Calculated properties

## Ba4Bi2O (I4mm), interstitial O
r2SCAN+rVV10 with HSE06 band edges results
remark: further charges may be stable
transition level below conduction band (0/-2): 0.90 eV

## Ba3Sr3Sb2N2 (P63/mmc), Mn on Sr's site
r2SCAN+rVV10 with HSE06 band edges results
remark: further charges may be stable
transition level below conduction band (+1/0): 1.20 eV

## CaGaO(BO3) (Ccc2), N_O, 8d site (0.2, 0.36, 0.32)
r2SCAN with HSE06 band edges results
transition level below conduction band (+3/+2): 5.29 eV
transition level above valence band (0/-1): 2.92 eV
transition level below conduction band (0/-1): 2.94 eV

## Ca4TiN4 (P-1), N_i
r2SCAN with HSE06 band edges results
transition level below conduction band (+2/+1): 2.34 eV
transition level above valence band (+1/0): 0.80 eV
transition level below conduction band (+1/0): 1.69 eV
transition level above valence band (0/-1): 1.67 eV
transition level below conduction band (0/-1): 0.81 eV

## ordered Mg0.5Hg0.25Cd0.25S (I-42m), N_S
r2SCAN with HSE06 band edges results
transition level below conduction band (+2/+1): 2.15 eV

## ordered Mg0.25Cd0.75O (Pmmm), F_O, site multiplicity 1, Wyckoff letter e, coordinates 0 0.5 0
r2SCAN with HSE06 band edges results
remark: further charges may be stable; Its formation energy is below zero at every Fermi level, so either the crystal takes up this defect in bulk, or a competing phase that would limit it isn't listed
transition level below conduction band (+1/0): 0.00 eV

## LiBa2ReN4 (P2_1/m), Ba_i
r2SCAN with HSE06 band edges results
remark: further charges may be stable
transition level below conduction band (+1/0): 0.05 eV

## Mg2P2Se6 (R-3), Sb_Se
r2SCAN+rVV10 with HSE06 band edges results
transition level below conduction band (+1/0): 2.34 eV
transition level above valence band (0/-1): 1.47 eV
transition level below conduction band (0/-1): 1.54 eV

## CdPtGeO5 (C2/c), O_i
r2SCAN with HSE06 band edges results
remark: further charges may be stable
transition level below conduction band (0/-2): 2.01 eV

## ZnAu2F8 (P21/c), S on F's site, site 4e at 0.44 0.7 0.28
r2SCAN with HSE06 band edges results
transition level below conduction band (+2/+1): 3.73 eV
transition level above valence band (+1/0): 1.68 eV
transition level below conduction band (+1/0): 2.24 eV
transition level above valence band (0/-1): 3.27 eV
transition level below conduction band (0/-1): 0.65 eV

## ordered W0.5Mo0.5S2 (Cmm2), v_Mo
HSE results
remark: further charges may be stable
transition level below conduction band (0/-1): 1.13 eV
transition level above valence band (-1/-2): 0.84 eV
transition level below conduction band (-1/-2): 0.69 eV
transition level above valence band (-2/-3): 1.41 eV
transition level below conduction band (-2/-3): 0.12 eV

## elpasolite Cs2NaScF6 (Fm-3m), O on F's site
r2SCAN with HSE06 band edges results
transition level below conduction band (+2/+1): 9.13 eV
transition level above valence band (+1/0): 1.81 eV
transition level below conduction band (+1/0): 7.64 eV
transition level above valence band (0/-1): 4.59 eV
transition level below conduction band (0/-1): 4.85 eV

## SrZr(PO4)2 (P-1), N on O's site, site 2i at 0.19 0.42 0.97
r2SCAN with HSE06 band edges results
transition level below conduction band (+3/+2): 5.53 eV
transition level above valence band (0/-1): 2.14 eV
transition level below conduction band (0/-1): 3.95 eV